According to HSE06+SOC, mobile electrons in BaHfV2O8 in P-3m1, #164 has a maximum power factor divided by relaxation time at 300 K of 8.0 ×10¹⁰ W/(m K² s), a maximum power factor divided by relaxation time at 600 K of 22 ×10¹⁰ W/(m K² s) and a maximum power factor divided by relaxation time at 900 K of 32 ×10¹⁰ W/(m K² s). At the HSE06+SOC level, p-type conduction in ScIrF6 in R-3, #148 (remark: The holes are so heavy that they may hop rather than move in bands, which the calculation assumes) shows a maximum power factor divided by relaxation time at 300 K of 6.5 ×10¹⁰ W/(m K² s), a maximum power factor divided by relaxation time at 600 K of 5.7 ×10¹⁰ W/(m K² s) and a maximum power factor divided by relaxation time at 900 K of 4.3 ×10¹⁰ W/(m K² s). At the r2SCAN+SOC level, p-type conduction in VSbO2F6 in P-1, #2 (remark: The holes are so heavy that they may hop rather than move in bands, which the calculation assumes) shows a maximum power factor divided by relaxation time at 300 K of 4.5 ×10¹⁰ W/(m K² s), a maximum power factor divided by relaxation time at 600 K of 2.9 ×10¹⁰ W/(m K² s) and a maximum power factor divided by relaxation time at 900 K of 3.0 ×10¹⁰ W/(m K² s). At the HSE06+SOC level, electrons in YPSe4 in P-1 shows a maximum power factor divided by relaxation time at 300 K of 7.6 ×10¹⁰ W/(m K² s), a maximum power factor divided by relaxation time at 600 K of 17 ×10¹⁰ W/(m K² s) and a maximum power factor divided by relaxation time at 900 K of 26 ×10¹⁰ W/(m K² s). At the HSE06+SOC level, holes in Ca2Bi2O2Se3 in C2/m shows a maximum power factor per unit relaxation time (PF/τ) for Seebeck magnitudes ≥ 100 μV/K at 300 K of 3.6 ×10¹⁰ W/(m K² s) and a maximum power factor per unit relaxation time (PF/τ) for Seebeck magnitudes ≥ 100 μV/K at 600 K of 22 ×10¹⁰ W/(m K² s). According to HSE06+SOC, mobile electrons in orthorhombic beryllium silicon nitride in Pna21, #33 has a maximum power factor per unit relaxation time (PF/τ) for Seebeck magnitudes ≥ 100 μV/K at 300 K of 5.9 ×10¹⁰ W/(m K² s) and a maximum power factor per unit relaxation time (PF/τ) for Seebeck magnitudes ≥ 100 μV/K at 600 K of 19 ×10¹⁰ W/(m K² s). At the r2SCAN+SOC level, p-type conduction in B1 rubidium fluoride shows a maximum power factor divided by relaxation time at 300 K of 69 ×10¹⁰ W/(m K² s), a maximum power factor divided by relaxation time at 600 K of 85 ×10¹⁰ W/(m K² s) and a maximum power factor divided by relaxation time at 900 K of 83 ×10¹⁰ W/(m K² s). According to HSE06+SOC, mobile electrons in PtCr2O8 in C2/m, #12 has a maximum power factor divided by relaxation time at 300 K of 12 ×10¹⁰ W/(m K² s), a maximum power factor divided by relaxation time at 600 K of 29 ×10¹⁰ W/(m K² s) and a maximum power factor divided by relaxation time at 900 K of 37 ×10¹⁰ W/(m K² s). At the HSE06+SOC level, electrons in X2-Lu2SiO5 in C2/c shows a maximum power factor divided by relaxation time at 300 K of 2.8 ×10¹⁰ W/(m K² s), a maximum power factor divided by relaxation time at 600 K of 7.6 ×10¹⁰ W/(m K² s) and a maximum power factor divided by relaxation time at 900 K of 14 ×10¹⁰ W/(m K² s). According to r2SCAN+SOC, mobile electrons in K4BaU3O12 in Im-3m, #229 (remark: The undoped crystal's own electrons and holes change the coefficient by 10 μV/K or more up to 10¹⁸ per cm³ at 900 K, and the second set's often at heavier doping and lower temperature too. Those values hang on the gap, and on giving electrons and holes the same relaxation time. r2SCAN usually makes a gap too narrow; The electrons are so heavy that they may hop rather than move in bands, which the calculation assumes) has a maximum power factor divided by relaxation time at 300 K of 2.9 ×10¹⁰ W/(m K² s), a maximum power factor divided by relaxation time at 600 K of 4.0 ×10¹⁰ W/(m K² s) and a maximum power factor divided by relaxation time at 900 K of 5.1 ×10¹⁰ W/(m K² s). According to HSE06+SOC, mobile electrons in CdSeO4·H2O in P21/c, #14 has a maximum power factor divided by relaxation time at 300 K of 2.7 ×10¹⁰ W/(m K² s), a maximum power factor divided by relaxation time at 600 K of 7.6 ×10¹⁰ W/(m K² s) and a maximum power factor divided by relaxation time at 900 K of 14 ×10¹⁰ W/(m K² s). At the r2SCAN+SOC level, holes in Li3CuO3 in P42/mnm (remark: The undoped crystal's own electrons and holes change the coefficient by 10 μV/K or more up to 10¹⁸ per cm³ at 900 K, and the second set's often at heavier doping and lower temperature too. Those values hang on the gap, and on giving electrons and holes the same relaxation time. r2SCAN usually makes a gap too narrow; The holes are so heavy that they may hop rather than move in bands, which the calculation assumes) shows a maximum power factor divided by relaxation time at 300 K of 8.6 ×10¹⁰ W/(m K² s).